DFT results

According to r2SCAN+rVV10, FeSi(100) with an InGaAs₂(100) [zincblende (110)] overlayer has an interfacial work of separation of 1.85 J/m², a shortest interatomic distance across the interface of 2.28 angstrom and an interfacial dipole energy of -0.251 eV.